DFT results

## β-cristobalite SiO<sub>2</sub> (I-42d, no. 122)
rigid-ion Morse (force field) results
remark: doubtful
unit cell volume: 204.2 Å³
number of atoms in the cell: 12
volume per atom: 17.01 Å³

## Al<sub>2</sub>MgSb<sub>2</sub>Te (Imm2, no. 44)
r²SCAN+rVV10 results
cell volume (12 atoms): 367.1 Å³

## SrTe<sub>3</sub> (P-42<sub>1</sub>m, no. 113)
B1WC results
unit-cell volume (Z = 2): 252.7 Å³
volume per atom: 31.58 Å³

## W2Pt6CuAg3 (I4mm)
PBEsol results
cell volume (Z = 2): 363.6 Å³

## TlF (Pm-3m)
PBE results
unit-cell volume (2 atoms): 40.12 Å³

## BiPbO<sub>2</sub>Cl (Cmcm, no. 63)
LDA results
volume of the unit cell: 368.0 Å³
number of formula units Z: 4
volume per atom: 18.40 Å³

## AlF (P321, no. 150)
r2SCAN results
conventional cell volume: 998.4 Å³
number of atoms in the cell: 78

## 2H-AlN
AM05 results
unit cell volume: 41.83 Å³
number of atoms in the cell: 4
volume per atom: 10.46 Å³